DFT results

Calculations on Te substituting for Ge or Si at the CoSi2(001)/Si0.5Ge0.5(001) interface (0.81×10¹⁴ cm⁻²) with r2SCAN (remark: the contact is strongly strained; an idealized interface; this method failed its lab check) yield a segregation energy E_seg from the Si0.5Ge0.5 interior of -1.31 eV and a segregation energy E_seg from the CoSi2 interior of -0.67 eV.
Calculations on SnFe64Si63 [Pm-3m] with r2SCAN yield a mass per unit volume of 6.95 g/cm^3, an E_compound − E_competing phases of 30 meV per atom, an energy of cohesion of 4.90 eV/atom and an electronic DOS g(EF) of 0.14 per eV per atom.
With r2SCAN, we obtain for Cs3PmV2O8 [P-3m1] (remark: 4f levels left out) a hull distance of 0.0 meV per atom and a mass per unit volume of 4.65 g/cm^3.
Calculations on the Ca 2p core level of ordered Sr0.5Ca0.5RuSi2 [Pm] (reference: calcium, in space group 225) with r2SCAN yield a binding energy EB (EF = 0) of 345.14 eV, a XPS chemical shift of -1.06 eV, an initial-state contribution to the core-level shift of -1.60 eV and a final-state relaxation component of ΔBE of 0.55 eV.
With r2SCAN+rVV10, we obtain for CaHCl3 [P21/c] a me* of 6.70 m_0.
With r2SCAN+rVV10, we obtain for a GaSe/ZrNBr van der Waals heterostructure an interlayer binding energy of 12.66 meV/Å^2, a vertical distance between the layers of 3.599 angstrom and an interfacial dipole step ΔV of 0.039 eV.
Calculations on Zn2BaO3 [Immm] with r2SCAN yield a theoretical Eg of 2.11 eV.
With r2SCAN, we obtain for NbNi4Pd [F-43m] a magnetic transition temperature from mean-field theory (MFT) of 91 K, a θCW of 91 K and a magnon bandwidth of 315 meV.
With r2SCAN+U, we obtain for Mn2CoSiO4 [Cm] an average QTAIM charge of Co of 0.46 e, an average QTAIM charge of Mn of 1.30 e, an average QTAIM charge of Si of 3.30 e and an average QTAIM charge of O of -1.59 e.
With r2SCAN, we obtain for ZnHfAl [I4mm] a basal-plane ρe-ph at 300 K of 14.05 micro-ohm cm, a phonon-limited resistivity along the c axis at 300 K of 40.18 micro-ohm cm, an electron-phonon coupling strength λ of 0.404 and an electron MFP at 300 K of 7.005 nm.
Calculations on ZnTa2O6 (zinc tantalate) [C2/m] with r2SCAN yield an elastic stiffness constant C11 of 220 GPa, an elastic stiffness constant C12 of 85.0 GPa, an elastic stiffness constant C13 of 91.9 GPa, an elastic stiffness constant C22 of 291 GPa, an elastic stiffness constant C23 of 73.0 GPa and an elastic stiffness constant C33 of 179 GPa.
Calculations on Ga2Si2O7 [C2/m] with r2SCAN yield a mean clamped-ion dielectric constant of 3.219 and a n_avg (long-wavelength limit, mean over directions) of 1.794.
With PBEsol, we obtain for SnPd2Rh [P4/mmm] (constrained to the RhNi2Sn lattice) a lowest optical phonon frequency at Γ (imaginary shown as negative) of 171.4 1/cm.
Calculations on Pd5Bi3 [Cmcm] with r2SCAN yield an absorption cross section per unit volume of a small sphere in water from 400 to 700 nm of 16 μm²/μm³ and an absorption cross section per unit volume of a small sphere in water from 700 to 1350 nm of 4.1 μm²/μm³.
Calculations on Mo2VSi [P42/mmc] with r2SCAN yield a vanadium electric field gradient (Vzz) of 1.29 ×10²¹ V/m², a (Vxx − Vyy)/Vzz at the V site of 0.00, an absolute value of eQV_zz/h at the vanadium nucleus of 1.62 MHz, a highest ν_NQR(V) of 0.347 MHz, a molybdenum electric field gradient (Vzz) of 6.70 ×10²¹ V/m² and a (Vxx − Vyy)/Vzz at the Mo site of 0.37.
With r2SCAN+rVV10, we obtain for Sb4O5F2 [P21/c] a ∂Eg/∂p of -112 meV/GPa, a theoretical volumetric deformation potential of the energy gap of 1.90 eV, a theoretical dE_g^dir/d ln V of 1.77 eV and a K of 17.0 GPa.
With r2SCAN, we obtain for Ga5Ag3Ba2 [P-4m2] (remark: metallic, and in good metals electrons carry most of the heat) a Pugh's ratio B/G of 2.97, a longitudinal speed of sound of 3.42 km/s, a transverse acoustic velocity of 1.65 km/s, a mean acoustic wave velocity of 1.85 km/s, a Debye temperature θD of 193 K and a theoretical minimum κL of 0.46 W/(m·K).
Calculations on ordered Mg0.5Cd0.5Cl2 [C2/m] with HSE06 yield a theoretical Eg of 5.39 eV.
With HSE06, we obtain for rock-salt HfN [Fm-3m] (+2% biaxial strain in the (111) plane) a N(E) within ~0.2 eV of EF of 0.258 states/eV per atom, a ⟨vF⟩ of 12.43 10⁵ m/s, a strain-induced change in total energy of 13.45 meV per atom and an average in-plane stress (tensile positive) of 9.497 GPa.
With r2SCAN, we obtain for CrWTiC3 [P3m1] a net magnetization of 0.37 μ_B/atom.
Calculations on CaBiRuO6 [P-31c] with r2SCAN yield a θCW of -396 K.
With r2SCAN, we obtain for Re7U4Si6 [Im-3m] a bulk modulus B of 214 GPa.
With r2SCAN+rVV10, we obtain for NbSe2Br2 [P-1] a niobium electric field gradient (Vzz) of 7.26 ×10²¹ V/m², a (Vxx − Vyy)/Vzz at the Nb site of 0.37, an absolute value of eQV_zz/h at the niobium nucleus of 56.1 MHz and a highest ν_NQR(Nb) of 9.26 MHz.
With MS0, we obtain for PbCoIrMn [F-43m] an atomic volume of 15.3 Å³ per atom.